DFT results

compound & space group & theory & result \\
\hline
F6 Fr2 Lu1 Rb1 & Fm3̄m & GGA-PBEsol & unit cell volume 880.7 Å³; number of formula units Z 4 \\
Cd1 Pb4 Te5 & I4/mmm & r2SCAN meta-GGA & cell volume 672.9 Å³; number of formula units Z 2; volume per atom 33.64 Å³ \\
La1 Se2 & P2₁/c & r2SCAN meta-GGA & cell volume (Z = 4) 316.7 Å³ \\
Co2 Ni1 Rh1 & P4mm & r2SCAN meta-GGA & cell volume V 46.54 Å³; number of formula units Z 1 \\
NaCuZnSnS4 & I-4 & HSE06 hybrid DFT & cell volume V (Z = 2) 358.5 Å³; volume per atom 22.41 Å³ \\
Cu2 Mg1 N1 Zn1 & P4/mmm & GGA-PBEsol & conventional cell volume 66.86 Å³; number of formula units Z 1 \\
B3 AlSb & - & PET-OMat-S (machine-learned potential) & cell volume 241.8 Å³; number of atoms in the cell 8 \\
BaAg2Sn3 & P6/mmm & HSEsol & unit cell volume (Z = 1) 156.0 Å³ \\
Cu1 I6 K2 Lu1 & Fm3̄m & PET-OMat-S (machine-learned potential) & unit cell volume (40 atoms) 1605 Å³; volume per atom 40.12 Å³ \\
Cu6 Mo1 S8 Sn1 & F4̄3m & r2SCAN meta-GGA & unit cell volume (Z = 4) 1257 Å³ \\
Ga8SnGeO16 & P-1 & GGA-PBEsol & cell volume V (26 atoms) 293.0 Å³ \\
Ge4 Si1 Sn5 & Imm2 & GFN1-xTB (tight binding) & volume of the conventional unit cell (20 atoms) 562.0 Å³ \\
Co1 F7 Sn1 & Pnna & r2SCAN+U+rVV10 & volume of the unit cell 513.0 Å³; number of formula units Z 4; volume per atom 14.25 Å³ \\
zinc-blende GaN & - & GGA-PBEsol & cell volume V (Z = 4) 90.92 Å³ \\
Hf29 Mn1 N40 & Cm & r2SCAN meta-GGA & unit-cell volume (Z = 2) 1826 Å³ \\
Ge1 Hf1 Ru1 & P6̄m2 & DFT-LDA & conventional cell volume (3 atoms) 47.60 Å³ \\
Bi1 Cs3 Sm2 Te6 & C2/m & r2SCAN+rVV10 & volume of the conventional unit cell (24 atoms) 967.2 Å³; volume per atom 40.30 Å³ \\
AsTeSe & C2/m & r2SCAN+rVV10 & cell volume V (12 atoms) 338.9 Å³ \\
Dy1 Fe6 Si6 & P6/mmm & GGA-PBE & volume of the unit cell 164.6 Å³; number of formula units Z 1 \\
Ag1 Ti1 & P4/nmm & PET-OMat-S (machine-learned potential) & conventional cell volume 68.75 Å³; number of formula units Z 2 \\
As3 Cu1 Ge1 Pb1 & P1 & HSE06 hybrid DFT & unit cell volume (12 atoms) 295.0 Å³ \\
Hf5 N8 Zr1 & R3̄m & GGA-PBEsol & cell volume V (hexagonal axes) 547.1 Å³; number of atoms in the cell 42 \\
Ag1 Au2 Zn1 & R3̄m & r2SCAN meta-GGA & volume of the conventional unit cell (hexagonal axes) 200.5 Å³; number of atoms in the cell 12; volume per atom 16.71 Å³ \\
NiAs-type ZrTe & - & GGA-PBEsol & cell volume V 92.76 Å³; number of atoms in the cell 4 \\